Sc8In23MoS48 in R3; DFT (r2SCAN) (remark: the magnetic order is undecided); total spin moment 3.00 μB/formula unit
Fe3PtNi2 in P3m1; DFT (LDA) (remark: another spin order may be lower); magnetic moment per formula unit 9.37 μB
Ba2TiFeO6 in P4/mmm; DFT (PBEsol); net magnetic moment 3.41 μB/formula unit
La12Nb4O27Se in P1; DFT (r2SCAN); total spin moment 0.00 μB per formula unit